Computed values

Mg3Ir2Cu [Cmmm] by DFT (r2SCAN) → principal component of the electric field gradient at the copper site 5.04 ×10²¹ V/m², copper electric field gradient (EFG) asymmetry parameter 0.08, Cu NQCC (absolute value) 26.8 MHz, maximum copper nuclear quadrupole resonance (NQR) frequency 13.4 MHz
monoclinic B12 Co2 Na2 O21 [C2/c] by r2SCAN+U → principal component of the electric field gradient at the sodium site -0.79 ×10²¹ V/m², sodium electric field gradient (EFG) asymmetry parameter 0.57, Na NQCC (absolute value) 1.98 MHz, maximum sodium nuclear quadrupole resonance (NQR) frequency 1.04 MHz, principal component of the electric field gradient at the cobalt site 12.2 ×10²¹ V/m², cobalt electric field gradient (EFG) asymmetry parameter 0.15
monoclinic Br1 I5 Sr3 [P2/m] by r2SCAN+rVV10 → principal component of the electric field gradient at the bromine site -9.24 ×10²¹ V/m², bromine electric field gradient (EFG) asymmetry parameter 0.17, Br NQCC (absolute value) 69.0 MHz, maximum bromine nuclear quadrupole resonance (NQR) frequency 34.7 MHz
orthorhombic As4 Be3 K2 Si1 [C222] by DFT (r2SCAN) → principal component of the electric field gradient at the arsenic site 12.0 ×10²¹ V/m², arsenic electric field gradient (EFG) asymmetry parameter 0.13, As NQCC (absolute value) 90.1 MHz, maximum arsenic nuclear quadrupole resonance (NQR) frequency 45.2 MHz
orthorhombic B6 Ni3 Sc2 [Cmmm] by DFT (r2SCAN) → principal component of the electric field gradient at the scandium site -1.29 ×10²¹ V/m², scandium electric field gradient (EFG) asymmetry parameter 0.96, Sc NQCC (absolute value) 6.85 MHz, maximum scandium nuclear quadrupole resonance (NQR) frequency 1.32 MHz
tetragonal B2 V1 W2 [P4/mbm] by DFT (r2SCAN) → principal component of the electric field gradient at the vanadium site -1.33 ×10²¹ V/m², vanadium electric field gradient (EFG) asymmetry parameter 0.00, V NQCC (absolute value) 1.67 MHz, maximum vanadium nuclear quadrupole resonance (NQR) frequency 0.358 MHz, principal component of the electric field gradient at the tungsten site -6.61 ×10²¹ V/m², tungsten electric field gradient (EFG) asymmetry parameter 0.20
tetragonal Co1 Fe4 Rh3 [P4/mmm] by DFT (r2SCAN) → principal component of the electric field gradient at the cobalt site -1.30 ×10²¹ V/m², cobalt electric field gradient (EFG) asymmetry parameter 0.00, Co NQCC (absolute value) 13.2 MHz, maximum cobalt nuclear quadrupole resonance (NQR) frequency 2.84 MHz
triclinic RbCON₄H [P1̄] by DFT (r2SCAN) → principal component of the electric field gradient at the oxygen site 13.0 ×10²¹ V/m², oxygen electric field gradient (EFG) asymmetry parameter 0.75, O NQCC (absolute value) 8.05 MHz, maximum oxygen nuclear quadrupole resonance (NQR) frequency 2.22 MHz, principal component of the electric field gradient at the hydrogen site 2.18 ×10²¹ V/m², hydrogen electric field gradient (EFG) asymmetry parameter 0.25
hexagonal Al3 Cu2 Pd1 Y3 [P6̄2m] by DFT (r2SCAN) → principal component of the electric field gradient at the copper site 3.85 ×10²¹ V/m², copper electric field gradient (EFG) asymmetry parameter 0.00, Cu NQCC (absolute value) 20.5 MHz, maximum copper nuclear quadrupole resonance (NQR) frequency 10.2 MHz, principal component of the electric field gradient at the aluminum site -1.01 ×10²¹ V/m², aluminum electric field gradient (EFG) asymmetry parameter 0.08
tetragonal As2 Ba4 Sb1 [I4̄2d] by r2SCAN+rVV10 → principal component of the electric field gradient at the barium site -6.60 ×10²¹ V/m², barium electric field gradient (EFG) asymmetry parameter 0.49, Ba NQCC (absolute value) 37.7 MHz, maximum barium nuclear quadrupole resonance (NQR) frequency 19.6 MHz, principal component of the electric field gradient at the antimony site 1.50 ×10²¹ V/m², antimony electric field gradient (EFG) asymmetry parameter 0.00
double perovskite Cs₂KTbCl₆ by r2SCAN+rVV10 → principal component of the electric field gradient at the cesium site 0.00 ×10²¹ V/m², principal component of the electric field gradient at the potassium site 0.00 ×10²¹ V/m², principal component of the electric field gradient at the terbium site 0.00 ×10²¹ V/m², principal component of the electric field gradient at the chlorine site 1.77 ×10²¹ V/m², chlorine electric field gradient (EFG) asymmetry parameter 0.00, Cl NQCC (absolute value) 3.50 MHz
K2B12F12·2H2O [P21/c] by DFT (r2SCAN) → principal component of the electric field gradient at the potassium site -1.11 ×10²¹ V/m², potassium electric field gradient (EFG) asymmetry parameter 0.64, K NQCC (absolute value) 1.62 MHz, maximum potassium nuclear quadrupole resonance (NQR) frequency 0.864 MHz, principal component of the electric field gradient at the oxygen site -15.1 ×10²¹ V/m², oxygen electric field gradient (EFG) asymmetry parameter 0.80